triclinic FePbBrCl₄ (space group P1̄) by HSE06 => sizes of the largest moments within atomic spheres (Fe) 3.92 μB, sizes of the largest moments within atomic spheres (Cl) 0.16 μB
orthorhombic Cu₂Ba₃O₅ (space group Immm) by HSE06 => sizes of the largest moments within atomic spheres (Cu) 0.62 μB
FeSeO4 (space group Pnma) by HSE06 => sizes of the largest moments within atomic spheres (Fe) 3.44 μB
triclinic CrV₃Sb₂P₆O₂₄ (space group P1) by HSE06 => sizes of the largest moments within atomic spheres (Cr) 2.38 μB, sizes of the largest moments within atomic spheres (V) 1.55 μB
monoclinic FeSrF₅ (space group Cm) by HSE06 => sizes of the largest moments within atomic spheres (Fe) 4.05 μB, sizes of the largest moments within atomic spheres (F) 0.12 μB
tetragonal MnKCs₂F₆ (space group I4/mmm) by HSE06 => sizes of the largest moments within atomic spheres (Mn) 3.31 μB
trigonal VSnMnCl₆ (space group P3̄1c) by HSE06 => sizes of the largest moments within atomic spheres (Mn) 4.50 μB, sizes of the largest moments within atomic spheres (V) 2.49 μB
Sr5Bi2 (space group C2/c) by HSE06 => sizes of the largest moments within atomic spheres (Sr) 0.10 μB